Compound & System & Method & Remark & Highest stable charge state q_max [e] & Lowest stable net charge [e] \\
\hline
m-ZrO₂ & Y_Zr-F_O pair & HSE06 hybrid DFT & shallow levels aren't counted & 1 & -1 \\